Compound  Space group  Functional  Sb 5p-band center vs. EF (occupied states) [eV]  Electron occupation of the 3p subshell per phosphorus atom  P 3p-band center vs. EF (occupied states) [eV]
ordered LaSb0.5P0.5  R-3m, rhombohedral  r2SCAN+rVV10  -1.46  4.0  -1.92